Simulation summary

Crystal; Symmetry; Case; Theory; Result
Sc2Zr10Ga4C7Br; P63/mmc, #194; -; r2SCAN; "elongation of the Wulff shape 1; flatness of the crystal's equilibrium form 3.65; fractional area of the dominant set of symmetry-equivalent faces on the Wulff polyhedron 67 %; Wulff-averaged surface energy 0.88 J/m2; E_f of a 5 nm nanoparticle -0.772 eV per atom; particle sphericity from the Wulff construction 0.67"
cubic double perovskite Ba2BiTaO6; -; under an applied pressure of 10 GPa; PBEsol; average volume per atom 14.8 Å³ per atom